First-principles data

With SG4, we obtain for AgAlTe<sub>2</sub> (space group P-4m2, tetragonal) a volume of the unit cell (4 atoms) of 119.2 Å³.